{"compound": "SrCaZnIn", "space_group": "F-43m", "method": "r2SCAN", "interband ε_2 at 3 eV": 5.3, "interband ε_2 at 5 eV": 5.4}
{"compound": "monoclinic Mg4PdSn", "space_group": "#15", "method": "r2SCAN", "interband ε_2 at 0.5 eV": 85, "interband ε_2 at 0.75 eV": 55, "interband ε_2 at 1 eV": 42, "interband ε_2 at 1.25 eV": 39, "interband ε_2 at 1.5 eV": 38, "interband ε_2 at 2 eV": 24}
{"compound": "tetragonal CaZrPd2", "space_group": "#123", "method": "r2SCAN", "interband ε_2 at 3 eV": 5.9, "interband ε_2 at 5 eV": 10}
{"compound": "orthorhombic SrBiAs", "space_group": "#63", "method": "r2SCAN+rVV10", "interband ε_2 at 0.5 eV": 64, "interband ε_2 at 0.75 eV": 38, "interband ε_2 at 1 eV": 13, "interband ε_2 at 1.25 eV": 8.0, "interband ε_2 at 1.5 eV": 6.1, "interband ε_2 at 2 eV": 4.0}
{"compound": "orthorhombic CaPdZn2", "space_group": "#62", "method": "r2SCAN", "interband ε_2 at 3 eV": 7.6, "interband ε_2 at 5 eV": 4.6}
{"compound": "rhombohedral Y8Ge3Te4Se", "space_group": "#166", "method": "r2SCAN+rVV10", "interband ε_2 at 0.5 eV": 4.5, "interband ε_2 at 0.75 eV": 1.1, "interband ε_2 at 1 eV": 1.5, "interband ε_2 at 1.25 eV": 5.0, "interband ε_2 at 1.5 eV": 8.4, "interband ε_2 at 2 eV": 10}
{"compound": "purple plague (AuAl2)", "space_group": "#225", "method": "r2SCAN", "interband ε_2 at 0.5 eV": 39, "interband ε_2 at 0.75 eV": 11, "interband ε_2 at 1 eV": 4.6, "interband ε_2 at 1.25 eV": 2.7, "interband ε_2 at 1.5 eV": 1.8, "interband ε_2 at 2 eV": 1.3}
{"compound": "tetragonal MgZr3Zn2", "space_group": "#123", "method": "r2SCAN", "interband ε_2 at 0.5 eV": 60, "interband ε_2 at 0.75 eV": 36, "interband ε_2 at 1 eV": 27, "interband ε_2 at 1.25 eV": 23, "interband ε_2 at 1.5 eV": 28, "interband ε_2 at 2 eV": 29}